We ran r²SCAN on tetragonal AgCu2La3 [#123] and found that its La 5d PDOS at EF (states/eV/La atom) is 0.95, its La 4f PDOS at EF (states/eV/La atom) is 0.12, its Cu 3d PDOS at EF (states/eV/Cu atom) is 0.12 and its Ag 4d PDOS at EF (states/eV/Ag atom) is 0.060.
We ran LDA on monoclinic AgI4Ni [#5] (+1.5% shear strain between [010] and [100]) and found that its computed energy gap is 0.00 eV.